{"compound": "Sb₈Se₉S₃", "space_group": "P1̄", "method": "r2SCAN and r2SCAN+rVV10", "wavenumber of the highest-lying longitudinal polar phonon [cm⁻¹]": 320}
{"compound": "cesium neptunium plutonium selenide Cs₂NpPu₂Se₆", "space_group": "C2/m", "method": "r2SCAN+rVV10", "electron effective mass along [010] [m₀]": 4.0, "electron effective mass along [100] [m₀]": 7.2}
{"compound": "Sc₆Ni₅Sn intermetallic", "space_group": "Cmmm", "system": "recoil-free γ-ray resonance absorption by tin-119", "method": "DFT (r2SCAN)", "Sn isomer shift δ (vs. CaSnO₃ or SnO₂) [mm/s]": 1.81, "quadrupole splitting (QS) at the Sn site [mm/s]": -0.14, "V_zz at the Sn nucleus [×10²¹ V/m²]": 1.67, "η_Q(Sn)": 0.34}
{"compound": "cadmium zinc oxide CdZn₄O₅", "space_group": "Immm", "method": "BEEF-vdW", "remark": "doubtful: it includes the strain energy of another functional's geometry", "heat of formation [eV atom⁻¹]": -1.23}